DFT results

At the r²SCAN+rVV10 level, SrTiN2 (P4/nmm) shows a conventional cell volume (8 atoms) of 115.0 Å³.

According to PET-OMAD-S (machine-learned potential), Ba3Mg2Zn (P4/mmm) has a unit cell volume (6 atoms) of 218.8 Å³.

At the PET-OMATPES (a learned potential that was trained on r²SCAN), at its own relaxed structure and not DFT's level, Hf3Ge2 (P4/mbm) shows a cell volume of 186.6 Å³ and a number of atoms in the cell of 10.

According to HSEsol, Cs2TlLuI6 (Fm-3m) has a volume of the unit cell of 1940 Å³, a number of formula units Z of 4 and a volume per atom of 48.51 Å³.

According to DFT-r2SCAN, Zr3Ag2Zn2 (I4/mmm) has a unit cell volume of 260.1 Å³, a number of formula units Z of 2 and a volume per atom of 18.58 Å³.

At the MACE-MPA-0 (machine-learned potential) level, Ga4P2AsSb (Cm) shows a volume of the unit cell of 378.2 Å³ and a number of formula units Z of 2.

According to SevenNet-l3i5+D3(BJ) (machine-learned potential), Pb2ScSbO6 (Amm2) has a cell volume (20 atoms) of 272.2 Å³.

According to r²SCAN+rVV10, Mg3Hf2ZrNi6 (Immm) has a volume of the conventional unit cell (Z = 2) of 350.5 Å³.

According to MS2, RbKCd2Cl4Br2 (I4/mmm) has a unit cell volume of 592.5 Å³, a number of formula units Z of 2 and a volume per atom of 29.62 Å³.

At the PET-OMat-S (machine-learned potential) level, PdNi2Al (P4/mmm) shows a cell volume V (Z = 1) of 49.98 Å³ and a volume per atom of 12.50 Å³.

At the DFT-r2SCAN level, Hf2Ge2SeS (P4mm) shows a cell volume V of 108.7 Å³ and a number of formula units Z of 1.

At the r²SCAN+rVV10 level, KLiCdO2 (P21/c) shows a conventional cell volume (Z = 4) of 287.0 Å³ and a volume per atom of 14.35 Å³.

At the EAM (force field) level, C11b CuZr2 (remark: doubtful: it relaxed to a cell whose proportions differ from the given one's by over 8%) shows a unit cell volume (6 atoms) of 110.5 Å³ and a volume per atom of 18.42 Å³.

According to DFT (LDA), YSbTe4 (P-6m2) has a volume of the unit cell of 189.9 Å³ and a number of formula units Z of 1.

According to DFT-r2SCAN, Ni2Ta4S11O (Cm) has a unit-cell volume (36 atoms) of 675.7 Å³.

At the rev-vdW-DF2 level, AlGa3TeS2Se (Cm) shows a volume of the conventional unit cell (32 atoms) of 794.1 Å³.